body-centered cubic Ta by PBEsol → unit cell volume 35.39 Å³, number of atoms in the cell 2, volume per atom 17.69 Å³
TiP-type HfP by r²SCAN → unit cell volume (8 atoms) 143.7 Å³
monoclinic Bi$_3$SbSe$_6$ in P2$_1$/m by r²SCAN+rVV10 → unit cell volume 564.2 Å³, number of atoms in the cell 20
gamma-Mg$_2$GeO$_4$ by PBEsol → unit cell volume 563.7 Å³, number of formula units Z 8